{"formula": "CdSnAs2", "sg": "Fdd2", "xc": "SevenNet-l3i5 (machine-learned potential)", "unit-cell volume [Å³]": 943.7, "number of atoms in the cell": 32}
{"formula": "Ga4PN3", "sg": "Cm, No. 8", "xc": "r²SCAN", "unit cell volume (Z = 2) [Å³]": 214.8, "volume per atom [Å³]": 13.43}